{"formula": "cubic PtInSb", "sg": "F-43m", "xc": "DFT (r2SCAN)", "ΔE_hull [meV atom⁻¹]": 110, "atomization energy per atom [eV/atom]": 4.00, "density of states at the Fermi level [per eV per atom]": 0.30, "Sommerfeld constant without mass enhancement [mJ/(mol K²)]": 2.10, "ρ [g/cm3]": 10.55, "formation energy with SOC [eV/atom]": -0.441}
{"formula": "tetragonal Sr2Rh3ZnSb4", "sg": "P-4m2", "xc": "DFT (r2SCAN)", "ΔE_hull [meV atom⁻¹]": 73, "atomization energy per atom [eV/atom]": 3.86, "density of states at the Fermi level [per eV per atom]": 0.44, "Sommerfeld constant without mass enhancement [mJ/(mol K²)]": 10.4, "ρ [g/cm3]": 7.62, "formation energy with SOC [eV/atom]": -0.702}
{"formula": "monoclinic AcVOSe2", "sg": "C2/m", "xc": "DFT (r2SCAN)", "ΔE_hull [meV atom⁻¹]": 16, "atomization energy per atom [eV/atom]": 5.44, "density of states at the Fermi level [per eV per atom]": 0.07, "Sommerfeld constant without mass enhancement [mJ/(mol K²)]": 0.90, "ρ [g/cm3]": 7.31, "formation energy with SOC [eV/atom]": -2.221}
{"formula": "rhombohedral Y2InS", "sg": "R3m", "xc": "r2SCAN+rVV10", "ΔE_hull [meV atom⁻¹]": 84, "atomization energy per atom [eV/atom]": 4.99, "density of states at the Fermi level [per eV per atom]": 0.52, "Sommerfeld constant without mass enhancement [mJ/(mol K²)]": 4.88, "ρ [g/cm3]": 5.40}
{"formula": "orthorhombic VMoRhIr", "sg": "Pmmm", "xc": "DFT (r2SCAN)", "ΔE_hull [meV atom⁻¹]": 43, "atomization energy per atom [eV/atom]": 6.07, "density of states at the Fermi level [per eV per atom]": 0.79, "Sommerfeld constant without mass enhancement [mJ/(mol K²)]": 7.44, "ρ [g/cm3]": 13.03, "formation energy with SOC [eV/atom]": -0.358}
{"formula": "trigonal CaScCu2Ga2", "sg": "P-3m1", "xc": "DFT (r2SCAN)", "ΔE_hull [meV atom⁻¹]": 0.0, "atomization energy per atom [eV/atom]": 3.76, "density of states at the Fermi level [per eV per atom]": 0.38, "Sommerfeld constant without mass enhancement [mJ/(mol K²)]": 5.34, "ρ [g/cm3]": 5.26}
{"formula": "orthorhombic La6CuAu5", "sg": "Immm", "xc": "DFT (r2SCAN)", "ΔE_hull [meV atom⁻¹]": 64, "atomization energy per atom [eV/atom]": 4.43, "density of states at the Fermi level [per eV per atom]": 0.83, "Sommerfeld constant without mass enhancement [mJ/(mol K²)]": 23.6, "ρ [g/cm3]": 9.83, "formation energy with SOC [eV/atom]": -0.729}
{"formula": "orthorhombic YRhPt4", "sg": "Cmmm", "xc": "DFT (r2SCAN)", "ΔE_hull [meV atom⁻¹]": 29, "atomization energy per atom [eV/atom]": 6.07, "density of states at the Fermi level [per eV per atom]": 0.56, "Sommerfeld constant without mass enhancement [mJ/(mol K²)]": 7.92, "ρ [g/cm3]": 15.19, "formation energy with SOC [eV/atom]": -0.676}
{"formula": "Ce2PbH2", "sg": "I4/mmm", "xc": "DFT (r2SCAN)", "ΔE_hull [meV atom⁻¹]": 0.0, "atomization energy per atom [eV/atom]": 3.82, "density of states at the Fermi level [per eV per atom]": 0.23, "Sommerfeld constant without mass enhancement [mJ/(mol K²)]": 2.75, "ρ [g/cm3]": 8.16, "formation energy with SOC [eV/atom]": -0.748}
{"formula": "hexagonal SrLaGa4", "sg": "P6/mmm", "xc": "DFT (r2SCAN)", "ΔE_hull [meV atom⁻¹]": 0.0, "atomization energy per atom [eV/atom]": 3.56, "density of states at the Fermi level [per eV per atom]": 0.27, "Sommerfeld constant without mass enhancement [mJ/(mol K²)]": 3.84, "ρ [g/cm3]": 5.64}
{"formula": "Sr8As5Te", "sg": "I-4", "xc": "r2SCAN+rVV10", "ΔE_hull [meV atom⁻¹]": 10, "atomization energy per atom [eV/atom]": 3.83, "density of states at the Fermi level [per eV per atom]": 0.56, "Sommerfeld constant without mass enhancement [mJ/(mol K²)]": 18.3, "ρ [g/cm3]": 4.67, "formation energy with SOC [eV/atom]": -1.450}
{"formula": "tetragonal Ir4CuAl5", "sg": "P4/mmm", "xc": "DFT (r2SCAN)", "ΔE_hull [meV atom⁻¹]": 29, "atomization energy per atom [eV/atom]": 5.92, "density of states at the Fermi level [per eV per atom]": 0.19, "Sommerfeld constant without mass enhancement [mJ/(mol K²)]": 4.4, "ρ [g/cm3]": 12.07, "formation energy with SOC [eV/atom]": -0.861}
{"formula": "monoclinic ZrTaRu2Si2", "sg": "Pm", "xc": "DFT (r2SCAN)", "ΔE_hull [meV atom⁻¹]": 26, "atomization energy per atom [eV/atom]": 6.76, "density of states at the Fermi level [per eV per atom]": 0.45, "Sommerfeld constant without mass enhancement [mJ/(mol K²)]": 6.42, "ρ [g/cm3]": 9.66, "formation energy with SOC [eV/atom]": -0.828}
{"formula": "rhombohedral Y8Ge3PSe3", "sg": "R-3m", "xc": "r2SCAN+rVV10", "ΔE_hull [meV atom⁻¹]": 77, "atomization energy per atom [eV/atom]": 5.45, "density of states at the Fermi level [per eV per atom]": 0.30, "Sommerfeld constant without mass enhancement [mJ/(mol K²)]": 10.5, "ρ [g/cm3]": 5.15}
{"formula": "BaCuGaGe2", "sg": "I-4m2", "xc": "DFT (r2SCAN)", "ΔE_hull [meV atom⁻¹]": 65, "atomization energy per atom [eV/atom]": 3.68, "density of states at the Fermi level [per eV per atom]": 0.18, "Sommerfeld constant without mass enhancement [mJ/(mol K²)]": 2.15, "ρ [g/cm3]": 6.53}
{"formula": "orthorhombic La6Pt4Bi", "sg": "Cmcm", "xc": "DFT (r2SCAN)", "ΔE_hull [meV atom⁻¹]": 30, "atomization energy per atom [eV/atom]": 5.57, "density of states at the Fermi level [per eV per atom]": 0.59, "Sommerfeld constant without mass enhancement [mJ/(mol K²)]": 15.3, "ρ [g/cm3]": 9.07, "formation energy with SOC [eV/atom]": -1.120}
{"formula": "orthorhombic CaAgGa", "sg": "Pnma", "xc": "DFT (r2SCAN)", "ΔE_hull [meV atom⁻¹]": 37, "atomization energy per atom [eV/atom]": 3.02, "density of states at the Fermi level [per eV per atom]": 0.44, "Sommerfeld constant without mass enhancement [mJ/(mol K²)]": 3.09, "ρ [g/cm3]": 5.51}
{"formula": "orthorhombic Rb2Zn2F7", "sg": "Cmmm", "xc": "DFT (r2SCAN)", "ΔE_hull [meV atom⁻¹]": 68, "atomization energy per atom [eV/atom]": 3.47, "density of states at the Fermi level [per eV per atom]": 0.11, "Sommerfeld constant without mass enhancement [mJ/(mol K²)]": 2.9, "ρ [g/cm3]": 4.04}
{"formula": "hexagonal ThRhAs", "sg": "P6_3mc", "xc": "DFT (r2SCAN)", "ΔE_hull [meV atom⁻¹]": 0.0, "atomization energy per atom [eV/atom]": 6.06, "density of states at the Fermi level [per eV per atom]": 0.16, "Sommerfeld constant without mass enhancement [mJ/(mol K²)]": 1.14, "ρ [g/cm3]": 10.87, "formation energy with SOC [eV/atom]": -1.311}
{"formula": "Co3PtAl4", "sg": "P4/mmm", "xc": "DFT (r2SCAN)", "ΔE_hull [meV atom⁻¹]": 33, "atomization energy per atom [eV/atom]": 4.93, "density of states at the Fermi level [per eV per atom]": 0.24, "Sommerfeld constant without mass enhancement [mJ/(mol K²)]": 4.56, "ρ [g/cm3]": 8.15, "formation energy with SOC [eV/atom]": -0.640}
{"formula": "tetragonal Li2RuSnN", "sg": "P4/mmm", "xc": "DFT (r2SCAN)", "ΔE_hull [meV atom⁻¹]": 30, "atomization energy per atom [eV/atom]": 3.84, "density of states at the Fermi level [per eV per atom]": 0.18, "Sommerfeld constant without mass enhancement [mJ/(mol K²)]": 2.15, "ρ [g/cm3]": 6.25, "formation energy with SOC [eV/atom]": -0.342}
{"formula": "monoclinic La3Ni2In4", "sg": "C2/m", "xc": "DFT (r2SCAN)", "ΔE_hull [meV atom⁻¹]": 62, "atomization energy per atom [eV/atom]": 3.93, "density of states at the Fermi level [per eV per atom]": 0.43, "Sommerfeld constant without mass enhancement [mJ/(mol K²)]": 9.00, "ρ [g/cm3]": 7.28}
{"formula": "cubic TaNb6Ga", "sg": "Pm-3", "xc": "DFT (r2SCAN)", "ΔE_hull [meV atom⁻¹]": 0.0, "atomization energy per atom [eV/atom]": 6.32, "density of states at the Fermi level [per eV per atom]": 0.74, "Sommerfeld constant without mass enhancement [mJ/(mol K²)]": 14.00, "ρ [g/cm3]": 9.43, "formation energy with SOC [eV/atom]": -0.149}
{"formula": "Mg7Ga2", "sg": "P-31m", "xc": "DFT (r2SCAN)", "ΔE_hull [meV atom⁻¹]": 86, "atomization energy per atom [eV/atom]": 1.99, "density of states at the Fermi level [per eV per atom]": 0.32, "Sommerfeld constant without mass enhancement [mJ/(mol K²)]": 6.84, "ρ [g/cm3]": 2.73}
{"formula": "tetragonal Sr2PdAu4Sn3", "sg": "P-4m2", "xc": "DFT (r2SCAN)", "ΔE_hull [meV atom⁻¹]": 62, "atomization energy per atom [eV/atom]": 3.68, "density of states at the Fermi level [per eV per atom]": 0.41, "Sommerfeld constant without mass enhancement [mJ/(mol K²)]": 9.8, "ρ [g/cm3]": 9.85, "formation energy with SOC [eV/atom]": -0.577}
{"formula": "tetragonal Fe4Pd15Sb", "sg": "P4/mmm", "xc": "DFT (r2SCAN)", "ΔE_hull [meV atom⁻¹]": 17, "atomization energy per atom [eV/atom]": 4.33, "density of states at the Fermi level [per eV per atom]": 0.45, "Sommerfeld constant without mass enhancement [mJ/(mol K²)]": 21.2, "ρ [g/cm3]": 10.92, "formation energy with SOC [eV/atom]": -0.192}
{"formula": "hexagonal LaPdAs", "sg": "P6_3/mmc", "xc": "DFT (r2SCAN)", "ΔE_hull [meV atom⁻¹]": 0.0, "atomization energy per atom [eV/atom]": 5.03, "density of states at the Fermi level [per eV per atom]": 0.11, "Sommerfeld constant without mass enhancement [mJ/(mol K²)]": 0.81, "ρ [g/cm3]": 7.90}
{"formula": "orthorhombic BaCa6Mg6", "sg": "Immm", "xc": "DFT (r2SCAN)", "ΔE_hull [meV atom⁻¹]": 46, "atomization energy per atom [eV/atom]": 1.95, "density of states at the Fermi level [per eV per atom]": 0.90, "Sommerfeld constant without mass enhancement [mJ/(mol K²)]": 27.7, "ρ [g/cm3]": 1.95}
{"formula": "tetragonal CrRh8", "sg": "I4/mmm", "xc": "DFT (r2SCAN)", "ΔE_hull [meV atom⁻¹]": 3, "atomization energy per atom [eV/atom]": 5.29, "density of states at the Fermi level [per eV per atom]": 1.13, "Sommerfeld constant without mass enhancement [mJ/(mol K²)]": 24.03, "ρ [g/cm3]": 11.83}
{"formula": "tetragonal HfPd14Zn", "sg": "P4/mmm", "xc": "DFT (r2SCAN)", "ΔE_hull [meV atom⁻¹]": 26, "atomization energy per atom [eV/atom]": 4.40, "density of states at the Fermi level [per eV per atom]": 0.88, "Sommerfeld constant without mass enhancement [mJ/(mol K²)]": 33.3, "ρ [g/cm3]": 11.93, "formation energy with SOC [eV/atom]": -0.320}
{"formula": "HoNiB4", "sg": "I4/mmm", "xc": "DFT (r2SCAN)", "ΔE_hull [meV atom⁻¹]": 0.0, "density of states at the Fermi level [per eV per atom]": 0.28, "Sommerfeld constant without mass enhancement [mJ/(mol K²)]": 3.90, "ρ [g/cm3]": 7.47}
{"formula": "monoclinic Pd8InGe2", "sg": "C2/m", "xc": "DFT (r2SCAN)", "ΔE_hull [meV atom⁻¹]": 68, "atomization energy per atom [eV/atom]": 4.33, "density of states at the Fermi level [per eV per atom]": 0.37, "Sommerfeld constant without mass enhancement [mJ/(mol K²)]": 9.6, "ρ [g/cm3]": 10.49}